Calculated properties

Ag2La3Pt in No. 65 | r2SCAN | average net Bader charge per La atom: 1.37 e | average net Bader charge per Pt atom: -1.86 e | average net Bader charge per Ag atom: -1.12 e
Sr2V2O7 (distrontium divanadate) in No. 2 | HSE06 | high-frequency dielectric constant ε∞: 3.49 | refractive index (RI): 1.87 | n_max − n_min: 0.138 | sub-gap reflectivity R: 0.092 | electronic part of the polarisability (αel): 17.1 Å³ per formula unit